Computed values

At the HSE06 hybrid DFT level, C6H4CdNO5P (P2_1/c, monoclinic) shows a theoretical band gap of 3.90 eV.

According to r²SCAN+rVV10 with HSE06 band edges, the cubic Sc4C3(110)/cubic cesium chloride (110) interface has a valence-band offset (film minus the substrate) of 6.09 eV and a conduction-band offset (film minus the substrate) of 0.467 eV.